YPt2CuGa (I-4m2) by r²SCAN => resistivity times mean free path along worst axis 14.7 ×10⁻¹⁶ Ω m²
MgMo2O4 (Fd-3m) by r2SCAN+U => magnetic moment 0.00 μB per atom
Na2LiNiH6 (Fm-3m) by LDA (VWN) => density of states within about 0.2 eV of the Fermi level 0.253 states/eV per atom
W3Cr5 (Amm2), (001) surface, no spin by PBEsol => surface energy 3.37 J/m²
Sr2CaCu4O8 (Cmmm) by r²SCAN => permittivity at 633 nm (ε1) 0.27, permittivity at 633 nm (ε2) 5.1
Hf4TiN5 (R-3m) by r²SCAN => bulk modulus 278 GPa
MnInCrO4 (Imma) by r2SCAN+U => mean on site force constant (Mn) 149 N/m, mean on site force constant (In) 306 N/m, mean on site force constant (Cr) 338 N/m, mean on site force constant (O) 200 N/m
MnRu (Pmma), spin polarization neglected by r²SCAN => volume 12.0 Å³ per atom
Ca2MnPt2 (Immm) by r²SCAN => volume 21.5 Å³ per atom
plumbic oxide (I4/m) by r²SCAN => computed least direct gap 0.87 eV
Pb3Sn3Se5Te (C2/m) by PBEsol => volume 28.3 Å³ per atom
Zr0.77Ti0.16B0.07 glass by r²SCAN (remark: a learned potential made the glass; some cells are partly ordered) => density 6.17 g/cm³